Simulation summary

Crystal, Symmetry, Case, Theory, Result
ThBeSn, "I41md, No. 109", element: Sn, "PBEsol, harmonic", "lowest non-acoustic phonon frequency at Γ using the PBEsol functional (negative values denote imaginary modes) 88 1/cm; PBEsol maximum zone-center phonon frequency without the nonanalytic term 508 1/cm; lowest phonon frequency at cell-doubling q-points (PBEsol, negative if imaginary) 54 1/cm; largest imaginary phonon frequency from PBEsol (shown as negative, 0 if none) 0 1/cm; maximum phonon frequency (PBEsol) 508 1/cm; centroid of the PBEsol phonon density of states 209 1/cm"
Cs2LiAlCl6, "Fm-3m, No. 225", -, "PBEsol, harmonic", "lowest non-acoustic phonon frequency at Γ using the PBEsol functional (negative values denote imaginary modes) 59 1/cm; PBEsol maximum zone-center phonon frequency without the nonanalytic term 337 1/cm; lowest phonon frequency at cell-doubling q-points (PBEsol, negative if imaginary) 40 1/cm; largest imaginary phonon frequency from PBEsol (shown as negative, 0 if none) 0 1/cm; maximum phonon frequency (PBEsol) 372 1/cm; centroid of the PBEsol phonon density of states 146 1/cm"
Ti2WGe2, "P4/mbm, No. 127", element: Ge, "PBEsol, harmonic", "lowest non-acoustic phonon frequency at Γ using the PBEsol functional (negative values denote imaginary modes) 88 1/cm; PBEsol maximum zone-center phonon frequency without the nonanalytic term 345 1/cm; lowest phonon frequency at cell-doubling q-points (PBEsol, negative if imaginary) 78 1/cm; largest imaginary phonon frequency from PBEsol (shown as negative, 0 if none) 0 1/cm; maximum phonon frequency (PBEsol) 355 1/cm; centroid of the PBEsol phonon density of states 208 1/cm"
NbBeB, "P-6m2, No. 187", -, "PBEsol, harmonic", "lowest non-acoustic phonon frequency at Γ using the PBEsol functional (negative values denote imaginary modes) 410 1/cm; PBEsol maximum zone-center phonon frequency without the nonanalytic term 830 1/cm; lowest phonon frequency at cell-doubling q-points (PBEsol, negative if imaginary) 200 1/cm; largest imaginary phonon frequency from PBEsol (shown as negative, 0 if none) 0 1/cm; maximum phonon frequency (PBEsol) 866 1/cm; centroid of the PBEsol phonon density of states 490 1/cm"
Zr3Ir3BeP2, "P-62m, No. 189", -, "PBEsol, harmonic", "lowest non-acoustic phonon frequency at Γ using the PBEsol functional (negative values denote imaginary modes) 85 1/cm; PBEsol maximum zone-center phonon frequency without the nonanalytic term 493 1/cm; lowest phonon frequency at cell-doubling q-points (PBEsol, negative if imaginary) 73 1/cm; largest imaginary phonon frequency from PBEsol (shown as negative, 0 if none) 0 1/cm; maximum phonon frequency (PBEsol) 495 1/cm; centroid of the PBEsol phonon density of states 228 1/cm"
LaAuO2, "Cmcm, No. 63", -, "PBEsol, harmonic", "lowest non-acoustic phonon frequency at Γ using the PBEsol functional (negative values denote imaginary modes) 27 1/cm; PBEsol maximum zone-center phonon frequency without the nonanalytic term 536 1/cm; lowest phonon frequency at cell-doubling q-points (PBEsol, negative if imaginary) -12 1/cm; largest imaginary phonon frequency from PBEsol (shown as negative, 0 if none) -12 1/cm; maximum phonon frequency (PBEsol) 624 1/cm"
CsAc2CuTeS3, "Cmcm, No. 63", element: Cu, "PBEsol, harmonic", "lowest non-acoustic phonon frequency at Γ using the PBEsol functional (negative values denote imaginary modes) -57 1/cm; PBEsol maximum zone-center phonon frequency without the nonanalytic term 329 1/cm; lowest phonon frequency at cell-doubling q-points (PBEsol, negative if imaginary) -57 1/cm; largest imaginary phonon frequency from PBEsol (shown as negative, 0 if none) -57 1/cm; maximum phonon frequency (PBEsol) 335 1/cm"
CaIrSi3, "I4mm, No. 107", element: Ir, "PBEsol, harmonic", "lowest non-acoustic phonon frequency at Γ using the PBEsol functional (negative values denote imaginary modes) 140 1/cm; PBEsol maximum zone-center phonon frequency without the nonanalytic term 388 1/cm; lowest phonon frequency at cell-doubling q-points (PBEsol, negative if imaginary) 75 1/cm; largest imaginary phonon frequency from PBEsol (shown as negative, 0 if none) 0 1/cm; maximum phonon frequency (PBEsol) 440 1/cm; centroid of the PBEsol phonon density of states 225 1/cm"
ThRu4Sb12, "Im-3, No. 204", -, "PBEsol, harmonic", "lowest non-acoustic phonon frequency at Γ using the PBEsol functional (negative values denote imaginary modes) 27 1/cm; PBEsol maximum zone-center phonon frequency without the nonanalytic term 250 1/cm; lowest phonon frequency at cell-doubling q-points (PBEsol, negative if imaginary) 24 1/cm; largest imaginary phonon frequency from PBEsol (shown as negative, 0 if none) 0 1/cm; maximum phonon frequency (PBEsol) 266 1/cm; centroid of the PBEsol phonon density of states 148 1/cm"
La2ScAlO6, "R-3, No. 148", -, "PBEsol, harmonic", "lowest non-acoustic phonon frequency at Γ using the PBEsol functional (negative values denote imaginary modes) -14 1/cm; PBEsol maximum zone-center phonon frequency without the nonanalytic term 719 1/cm; lowest phonon frequency at cell-doubling q-points (PBEsol, negative if imaginary) 59 1/cm; maximum phonon frequency (PBEsol) 719 1/cm"
Mg2VN3, Cc, -, "PBEsol, harmonic", "lowest non-acoustic phonon frequency at Γ using the PBEsol functional (negative values denote imaginary modes) 155 1/cm; PBEsol maximum zone-center phonon frequency without the nonanalytic term 835 1/cm; lowest phonon frequency at cell-doubling q-points (PBEsol, negative if imaginary) 112 1/cm; largest imaginary phonon frequency from PBEsol (shown as negative, 0 if none) 0 1/cm; maximum phonon frequency (PBEsol) 892 1/cm; centroid of the PBEsol phonon density of states 427 1/cm"
Tl2Ag2TeS, "Pmn21, No. 31", -, "PBEsol, harmonic", "lowest non-acoustic phonon frequency at Γ using the PBEsol functional (negative values denote imaginary modes) 19 1/cm; PBEsol maximum zone-center phonon frequency without the nonanalytic term 214 1/cm; lowest phonon frequency at cell-doubling q-points (PBEsol, negative if imaginary) 15 1/cm; largest imaginary phonon frequency from PBEsol (shown as negative, 0 if none) 0 1/cm; maximum phonon frequency (PBEsol) 219 1/cm; centroid of the PBEsol phonon density of states 81 1/cm"
Ba2PbTeO6, "R-3, No. 148", element: Te, "PBEsol, harmonic", "lowest non-acoustic phonon frequency at Γ using the PBEsol functional (negative values denote imaginary modes) 45 1/cm; PBEsol maximum zone-center phonon frequency without the nonanalytic term 635 1/cm; lowest phonon frequency at cell-doubling q-points (PBEsol, negative if imaginary) 14 1/cm; largest imaginary phonon frequency from PBEsol (shown as negative, 0 if none) 0 1/cm; maximum phonon frequency (PBEsol) 645 1/cm; centroid of the PBEsol phonon density of states 258 1/cm"
ZnBeSi2O6, "C222, No. 21", -, "PBEsol, harmonic", "lowest non-acoustic phonon frequency at Γ using the PBEsol functional (negative values denote imaginary modes) -28 1/cm; PBEsol maximum zone-center phonon frequency without the nonanalytic term 1140 1/cm; lowest phonon frequency at cell-doubling q-points (PBEsol, negative if imaginary) -38 1/cm; largest imaginary phonon frequency from PBEsol (shown as negative, 0 if none) -38 1/cm; maximum phonon frequency (PBEsol) 1202 1/cm"
Th2(CN2)N2, P-1, -, "PBEsol, harmonic", "lowest non-acoustic phonon frequency at Γ using the PBEsol functional (negative values denote imaginary modes) 117 1/cm; PBEsol maximum zone-center phonon frequency without the nonanalytic term 1962 1/cm; lowest phonon frequency at cell-doubling q-points (PBEsol, negative if imaginary) 35 1/cm; largest imaginary phonon frequency from PBEsol (shown as negative, 0 if none) 0 1/cm; maximum phonon frequency (PBEsol) 2034 1/cm; centroid of the PBEsol phonon density of states 432 1/cm"
PdH, "Fm-3m, No. 225", -, "PBEsol, harmonic", "lowest non-acoustic phonon frequency at Γ using the PBEsol functional (negative values denote imaginary modes) 162 1/cm; PBEsol maximum zone-center phonon frequency without the nonanalytic term 162 1/cm; lowest phonon frequency at cell-doubling q-points (PBEsol, negative if imaginary) 83 1/cm; largest imaginary phonon frequency from PBEsol (shown as negative, 0 if none) 0 1/cm; maximum phonon frequency (PBEsol) 716 1/cm; centroid of the PBEsol phonon density of states 239 1/cm"